Calculated properties

CuNb2Si2 (P4/mbm), spin-orbit: if heavy by r2SCAN with the coupling to phonons → Sommerfeld coefficient γ in r2SCAN, with any correction for spin-orbit coupling 19.24 mJ/(mol K²)
Nb3Se2 (I4/mmm) by r2SCAN with the coupling to phonons → Sommerfeld coefficient γ in r2SCAN, with any correction for spin-orbit coupling 5.45 mJ/(mol K²)
Mo4N3 (Imm2) by r2SCAN with the coupling to phonons → Sommerfeld coefficient γ in r2SCAN, with any correction for spin-orbit coupling 11.77 mJ/(mol K²)
Hf5Ga2N3 (R-3m) by Eliashberg theory (on r2SCAN's linear response, with PBEsol's spin-orbit correction) → Sommerfeld coefficient γ in r2SCAN, with any correction for spin-orbit coupling 10.11 mJ/(mol K²), superconducting temperature by anisotropic Eliashberg theory in r2SCAN, with any correction for spin-orbit coupling 0.6 K, electron-phonon coupling λ 0.43, superconducting temperature by isotropic Eliashberg theory in r2SCAN, with any correction for spin-orbit coupling 0.6 K, London penetration depth without defects in r2SCAN, with any correction for spin-orbit coupling 73 nm, coherence length without defects in r2SCAN, with any correction for spin-orbit coupling 747 nm